{"formula": "monoclinic CuNiMnSe3", "sg": "P21/m, No. 11", "xc": "r2SCAN+rVV10", "states at the Fermi level per eV per atom of its element (Cu 3d)": 0.29, "states at the Fermi level per eV per atom of its element (Ni 3d)": 0.63, "states at the Fermi level per eV per atom of its element (Mn 3d)": 0.26, "states at the Fermi level per eV per atom of its element (Se 4p)": 0.46}
{"formula": "monoclinic Zr5S8", "sg": "C2/m, No. 12", "xc": "DFT (r2SCAN)", "states at the Fermi level per eV per atom of its element (Zr 4d)": 0.73, "states at the Fermi level per eV per atom of its element (S 3p)": 0.082}
{"formula": "tetragonal Th4Si2AsSe", "sg": "I4/mmm, No. 139", "xc": "r2SCAN+rVV10", "states at the Fermi level per eV per atom of its element (Th 6d)": 0.57, "states at the Fermi level per eV per atom of its element (Th 5f)": 0.35, "states at the Fermi level per eV per atom of its element (Si 3p)": 0.25, "states at the Fermi level per eV per atom of its element (As 4s)": 0.003, "states at the Fermi level per eV per atom of its element (As 4p)": 0.090, "states at the Fermi level per eV per atom of its element (Se 4p)": 0.043}
{"formula": "rhombohedral Na3CrV3S8", "sg": "R3m, No. 160", "xc": "DFT (r2SCAN)", "states at the Fermi level per eV per atom of its element (Cr 3d)": 0.069, "states at the Fermi level per eV per atom of its element (V 3d)": 0.82, "states at the Fermi level per eV per atom of its element (S 3p)": 0.11}
{"formula": "MgCu8In3", "sg": "R3m", "xc": "DFT (r2SCAN)", "states at the Fermi level per eV per atom of its element (Cu 3d)": 0.11, "states at the Fermi level per eV per atom of its element (In 5s)": 0.069, "states at the Fermi level per eV per atom of its element (In 5p)": 0.57}
{"formula": "tetragonal SrRhBN", "sg": "P4/nmm, No. 129", "xc": "DFT (r2SCAN)", "states at the Fermi level per eV per atom of its element (Sr 4d)": 0.052, "states at the Fermi level per eV per atom of its element (Rh 4d)": 0.79, "states at the Fermi level per eV per atom of its element (B 2p)": 0.075, "states at the Fermi level per eV per atom of its element (N 2p)": 0.10}
{"formula": "monoclinic Y6AgS5", "sg": "C2/m, No. 12", "xc": "DFT (r2SCAN)", "states at the Fermi level per eV per atom of its element (Ag 4d)": 0.029, "states at the Fermi level per eV per atom of its element (Y 4d)": 0.60, "states at the Fermi level per eV per atom of its element (S 3p)": 0.071}
{"formula": "monoclinic Pd13Ga5", "sg": "C2/m, No. 12", "xc": "DFT (r2SCAN)", "states at the Fermi level per eV per atom of its element (Pd 4d)": 0.19, "states at the Fermi level per eV per atom of its element (Ga 4s)": 0.067, "states at the Fermi level per eV per atom of its element (Ga 4p)": 0.21}
{"formula": "orthorhombic La3Rh3Sn", "sg": "Cmcm, No. 63", "xc": "DFT (r2SCAN)", "states at the Fermi level per eV per atom of its element (La 5d)": 0.82, "states at the Fermi level per eV per atom of its element (La 4f)": 0.087, "states at the Fermi level per eV per atom of its element (Rh 4d)": 0.52, "states at the Fermi level per eV per atom of its element (Sn 5s)": 0.029, "states at the Fermi level per eV per atom of its element (Sn 5p)": 0.72}
{"formula": "Ag6GaAl", "sg": "R-3", "xc": "DFT (r2SCAN)", "states at the Fermi level per eV per atom of its element (Ag 4d)": 0.041, "states at the Fermi level per eV per atom of its element (Ga 4s)": 0.060, "states at the Fermi level per eV per atom of its element (Ga 4p)": 0.48, "states at the Fermi level per eV per atom of its element (Al 3p)": 0.45}
{"formula": "tetragonal Fe3Pt12Cu", "sg": "P4/mmm, No. 123", "xc": "DFT (r2SCAN)", "states at the Fermi level per eV per atom of its element (Fe 3d)": 0.46, "states at the Fermi level per eV per atom of its element (Pt 5d)": 0.70, "states at the Fermi level per eV per atom of its element (Cu 3d)": 0.29}
{"formula": "hexagonal ThHg2", "sg": "P63/mmc, No. 194", "xc": "DFT (r2SCAN)", "states at the Fermi level per eV per atom of its element (Th 6d)": 0.47, "states at the Fermi level per eV per atom of its element (Th 5f)": 0.11, "states at the Fermi level per eV per atom of its element (Hg 5d)": 0.013}
{"formula": "tetragonal Sc2NiSi2", "sg": "P4/mbm, No. 127", "xc": "DFT (r2SCAN)", "states at the Fermi level per eV per atom of its element (Sc 3d)": 0.59, "states at the Fermi level per eV per atom of its element (Ni 3d)": 0.37, "states at the Fermi level per eV per atom of its element (Si 3p)": 0.12}
{"formula": "orthorhombic Sc2Ag4Zn3", "sg": "Fmmm, No. 69", "xc": "DFT (r2SCAN)", "states at the Fermi level per eV per atom of its element (Sc 3d)": 1.25, "states at the Fermi level per eV per atom of its element (Ag 4d)": 0.045, "states at the Fermi level per eV per atom of its element (Zn 3d)": 0.011}
{"formula": "MgFePt6", "sg": "P4/mmm", "xc": "DFT (r2SCAN)", "states at the Fermi level per eV per atom of its element (Fe 3d)": 0.36, "states at the Fermi level per eV per atom of its element (Pt 5d)": 0.78}
{"formula": "orthorhombic CaAgSi2", "sg": "Cmcm, No. 63", "xc": "DFT (r2SCAN)", "states at the Fermi level per eV per atom of its element (Ca 3d)": 0.21, "states at the Fermi level per eV per atom of its element (Ag 4d)": 0.058, "states at the Fermi level per eV per atom of its element (Si 3p)": 0.24}
{"formula": "orthorhombic Sr2LaSi4", "sg": "Immm, No. 71", "xc": "DFT (r2SCAN)", "states at the Fermi level per eV per atom of its element (Sr 4d)": 0.53, "states at the Fermi level per eV per atom of its element (La 5d)": 0.56, "states at the Fermi level per eV per atom of its element (La 4f)": 0.17, "states at the Fermi level per eV per atom of its element (Si 3p)": 0.25}
{"formula": "orthorhombic Mo2Co3Ir3", "sg": "Amm2, No. 38", "xc": "DFT (r2SCAN)", "states at the Fermi level per eV per atom of its element (Mo 4d)": 0.65, "states at the Fermi level per eV per atom of its element (Co 3d)": 0.60, "states at the Fermi level per eV per atom of its element (Ir 5d)": 0.43}
{"formula": "tetragonal YAg2Ga2", "sg": "P4/nmm, No. 129", "xc": "DFT (r2SCAN)", "states at the Fermi level per eV per atom of its element (Y 4d)": 0.89, "states at the Fermi level per eV per atom of its element (Ag 4d)": 0.082, "states at the Fermi level per eV per atom of its element (Ga 4s)": 0.038, "states at the Fermi level per eV per atom of its element (Ga 4p)": 0.51}
{"formula": "gamma-Nb4N3", "sg": "I4/mmm, No. 139", "xc": "DFT (r2SCAN)", "states at the Fermi level per eV per atom of its element (Nb 4d)": 0.52, "states at the Fermi level per eV per atom of its element (N 2p)": 0.092}
{"formula": "MnRuRhZn", "sg": "F-43m", "xc": "DFT (r2SCAN)", "states at the Fermi level per eV per atom of its element (Mn 3d)": 0.44, "states at the Fermi level per eV per atom of its element (Ru 4d)": 0.93, "states at the Fermi level per eV per atom of its element (Rh 4d)": 0.56, "states at the Fermi level per eV per atom of its element (Zn 3d)": 0.028}
{"formula": "Sc4TiPt5", "sg": "P4/mmm", "xc": "DFT (r2SCAN)", "states at the Fermi level per eV per atom of its element (Sc 3d)": 0.64, "states at the Fermi level per eV per atom of its element (Ti 3d)": 1.79, "states at the Fermi level per eV per atom of its element (Pt 5d)": 0.30}
{"formula": "monoclinic Zr4Rh3Pd", "sg": "Pm, No. 6", "xc": "DFT (r2SCAN)", "states at the Fermi level per eV per atom of its element (Zr 4d)": 1.07, "states at the Fermi level per eV per atom of its element (Rh 4d)": 0.30, "states at the Fermi level per eV per atom of its element (Pd 4d)": 0.18}
{"formula": "monoclinic HfZr2Ni3PdAs4", "sg": "Pm, No. 6", "xc": "DFT (r2SCAN)", "states at the Fermi level per eV per atom of its element (Hf 5d)": 0.17, "states at the Fermi level per eV per atom of its element (Zr 4d)": 0.22, "states at the Fermi level per eV per atom of its element (Ni 3d)": 0.16, "states at the Fermi level per eV per atom of its element (Pd 4d)": 0.066, "states at the Fermi level per eV per atom of its element (As 4s)": 0.005, "states at the Fermi level per eV per atom of its element (As 4p)": 0.062}